First-principles data

cubic Cs2NaNiF6 in #225 was studied in SevenNet-l3i5 (machine-learned potential), where its unit cell volume equals 680.1 Å³, its number of formula units Z equals 4 and its volume per atom equals 17.00 Å³.
Within r2SCAN, LiHfCdB3 in P-3m1 is found to have a unit cell volume (Z = 2) of 148.4 Å³ and a volume per atom of 12.37 Å³.
Within rev-vdW-DF2, monoclinic Cs2BaTiSe5 in #4 is found to have a unit cell volume of 567.9 Å³, a number of atoms in the cell of 18 and a volume per atom of 31.55 Å³.
monoclinic YInSe3 in #8 was studied in r2SCAN+D3(BJ), where its unit cell volume (Z = 2) equals 287.5 Å³.
Within PBEsol, orthorhombic AgCuRu2 in #47 is found to have a unit cell volume of 55.43 Å³ and a number of atoms in the cell of 4.
trigonal Cd2SnSe2Te in #156 was studied in PBE, where its unit cell volume equals 159.4 Å³ and its number of atoms in the cell equals 6.
rhombohedral Al2PAs in #166 was studied in PBE0, where its unit cell volume (hexagonal axes) equals 535.3 Å³, its number of formula units Z equals 6 and its volume per atom equals 22.30 Å³.
tetragonal In2AlGaS4 in #121 was studied in SevenNet-l3i5 (machine-learned potential), where its unit cell volume equals 382.1 Å³ and its number of formula units Z equals 2.
Within PBEsol, monoclinic K2O6BrCl in #8 is found to have a unit cell volume of 328.9 Å³ and a number of formula units Z of 2.
Within HSE06+D3, monoclinic CmPS3 in #11 is found to have a unit cell volume of 191.1 Å³ and a number of atoms in the cell of 10.
trigonal CsKGe2Bi2 in #156 was studied in LAK, where its unit cell volume equals 232.8 Å³ and its number of atoms in the cell equals 6.
In3GaN2Sb2 in C2/m was studied in PBEsol, where its unit cell volume (16 atoms) equals 314.2 Å³ and its volume per atom equals 19.64 Å³.
Within PBEsol, tetragonal TaNi5Al4 in #123 is found to have a unit cell volume (10 atoms) of 121.3 Å³.
tetragonal HfO2 was studied in PET-OMAD-S+D3(BJ) (machine-learned potential), where its unit cell volume (Z = 2) equals 63.97 Å³.
orthorhombic ordered Cd0.5Hg0.5Te in #26 was studied in PBEsol, where its unit cell volume equals 275.6 Å³ and its number of atoms in the cell equals 8.
Within SevenNet-l3i5+D3(BJ) (machine-learned potential), tetragonal LaBiAl2O6 in #123 is found to have a unit cell volume of 108.0 Å³ and a number of formula units Z of 1.